Sr5Pd3 (#140)
functional: r2SCAN meta-GGA
reflectance (λ = 450 nm): 48 %
reflectance (λ = 550 nm): 48 %
reflectance (λ = 633 nm): 53 %
reflectance (λ = 650 nm): 54 %